Calculated properties

Formula	Space group	Theory	Result
Rb₃LiPu₂O₆	C2/m	DFT (r2SCAN)	Pu–O nearest-neighbor distance 2.23 Å; Li–O nearest-neighbor distance 2.38 Å; Rb–O nearest-neighbor distance 2.81 Å
NaUF5·H2O	P21/c	r2SCAN+U	O–H nearest-neighbor distance 0.97 Å; H–F nearest-neighbor distance 1.84 Å; U–F nearest-neighbor distance 2.17 Å; Na–F nearest-neighbor distance 2.27 Å
Zr₃Pd₄	R3̄	DFT (r2SCAN)	Zr–Pd nearest-neighbor distance 2.70 Å; closest Pd–Pd contact distance 2.77 Å
La₃InSi	Fmm2	DFT (r2SCAN)	In–Si nearest-neighbor distance 2.96 Å; closest In–In contact distance 3.01 Å; La–Si nearest-neighbor distance 3.07 Å; La–In nearest-neighbor distance 3.21 Å
Nb₆Mo₃Rh	P2₁/m	DFT (r2SCAN)	Nb–Mo nearest-neighbor distance 2.74 Å; closest Nb–Nb contact distance 2.77 Å; Nb–Rh nearest-neighbor distance 2.77 Å
RaSrLuBiO₆	Pc	DFT (r2SCAN)	Bi–O nearest-neighbor distance 2.10 Å; Lu–O nearest-neighbor distance 2.18 Å; Sr–O nearest-neighbor distance 2.61 Å; Ra–O nearest-neighbor distance 2.77 Å
Ba₄GeP₄	P4̄3n	r2SCAN+rVV10	Ge–P nearest-neighbor distance 2.37 Å; Ba–Ge nearest-neighbor distance 3.28 Å; Ba–P nearest-neighbor distance 3.28 Å
Y₂RuSn₂	Ibam	DFT (r2SCAN)	Ru–Sn nearest-neighbor distance 2.72 Å; Y–Ru nearest-neighbor distance 2.88 Å
KAg₂VCl₆	R3	r2SCAN+U+rVV10	V–Cl nearest-neighbor distance 2.40 Å; Ag–Cl nearest-neighbor distance 2.64 Å; K–Cl nearest-neighbor distance 2.96 Å
PbCo(PO₄)₂	C2/m	r2SCAN+U	P–O nearest-neighbor distance 1.53 Å; Co–O nearest-neighbor distance 1.85 Å
RbAg₂TeCl₈	P1̄	r2SCAN+rVV10	Ag–Cl nearest-neighbor distance 2.45 Å; Te–Cl nearest-neighbor distance 2.55 Å; Rb–Cl nearest-neighbor distance 3.28 Å
Ti10In3Sb3	P-62m	DFT (r2SCAN)	closest Ti–Ti contact distance 2.70 Å; Ti–In nearest-neighbor distance 2.75 Å; Ti–Sb nearest-neighbor distance 2.75 Å
Rb₂GdF₅	Pnma	DFT (r2SCAN)	Gd–F nearest-neighbor distance 2.22 Å; Rb–F nearest-neighbor distance 2.77 Å
Sr2EuFeO5	Fmmm	r2SCAN+U	Fe–O nearest-neighbor distance 1.85 Å; Eu–O nearest-neighbor distance 2.29 Å; Sr–O nearest-neighbor distance 2.38 Å
Cu₆GaAl	Pmm2	DFT (r2SCAN)	closest Cu–Cu contact distance 2.56 Å; Cu–Al nearest-neighbor distance 2.57 Å; Cu–Ga nearest-neighbor distance 2.57 Å
MnGe₂	I4/mcm	DFT (r2SCAN)	closest Mn–Mn contact distance 2.52 Å; Mn–Ge nearest-neighbor distance 2.60 Å
Gd2Si2O7	P41212	DFT (r2SCAN)	Si–O nearest-neighbor distance 1.62 Å; Gd–O nearest-neighbor distance 2.23 Å
MgNiIrZn	F4̄3m	DFT (r2SCAN)	Mg–Ir nearest-neighbor distance 2.59 Å; Mg–Ni nearest-neighbor distance 2.59 Å; Ni–Zn nearest-neighbor distance 2.59 Å
LiGdOSe	P4/nmm	DFT (r2SCAN)	Gd–O nearest-neighbor distance 2.27 Å; Li–Se nearest-neighbor distance 2.53 Å
Li₂AgBr₃	Imm2	r2SCAN+rVV10	Li–Br nearest-neighbor distance 2.50 Å; Ag–Br nearest-neighbor distance 2.68 Å
Ni₇RhPt₂	P1̄	DFT (r2SCAN)	closest Ni–Ni contact distance 2.49 Å; Ni–Pt nearest-neighbor distance 2.49 Å; Ni–Rh nearest-neighbor distance 2.56 Å
K₂CaP₂O₇	P2₁/c	DFT (r2SCAN)	P–O nearest-neighbor distance 1.51 Å; Ca–O nearest-neighbor distance 2.30 Å; K–O nearest-neighbor distance 2.77 Å
Ra2US6	P42/nmc	r2SCAN+rVV10	closest S–S contact distance 2.08 Å; U–S nearest-neighbor distance 2.78 Å; Ra–S nearest-neighbor distance 3.30 Å
Y₂Fe₃CoSi₄	P4̄m2	DFT (r2SCAN)	Co–Si nearest-neighbor distance 2.25 Å; Fe–Si nearest-neighbor distance 2.25 Å; Y–Si nearest-neighbor distance 3.02 Å
Na₃AgHf₂Se₆	C2/m	DFT (r2SCAN)	Hf–Se nearest-neighbor distance 2.68 Å; Na–Se nearest-neighbor distance 2.87 Å; Ag–Se nearest-neighbor distance 2.88 Å
TlAuPaTe₄	P2₁/m	r2SCAN+rVV10	Au–Te nearest-neighbor distance 2.64 Å; Pa–Te nearest-neighbor distance 3.04 Å; Tl–Te nearest-neighbor distance 3.32 Å
Ba₄Si₂Te₅Se₃	P1	r2SCAN+rVV10	Si–Se nearest-neighbor distance 2.26 Å; Si–Te nearest-neighbor distance 2.49 Å; Ba–Se nearest-neighbor distance 3.29 Å
Tl2NiPdCl6	Fm-3m	r2SCAN+U	Ni–Cl nearest-neighbor distance 2.40 Å; Pd–Cl nearest-neighbor distance 2.50 Å; Tl–Cl nearest-neighbor distance 3.47 Å
LaCrSnO₆	P3̄1c	r2SCAN+U	Cr–O nearest-neighbor distance 1.87 Å; Sn–O nearest-neighbor distance 2.05 Å; La–O nearest-neighbor distance 2.46 Å
La₅Ga₂Sb	I4/mcm	DFT (r2SCAN)	closest Ga–Ga contact distance 3.04 Å; La–Ga nearest-neighbor distance 3.19 Å; La–Sb nearest-neighbor distance 3.45 Å
Cu9Al4	P-43m	DFT (r2SCAN)	Cu–Al nearest-neighbor distance 2.44 Å; closest Cu–Cu contact distance 2.45 Å
Ru₃Ga₂Ge	Cmmm	DFT (r2SCAN)	Ru–Ge nearest-neighbor distance 2.55 Å; Ru–Ga nearest-neighbor distance 2.60 Å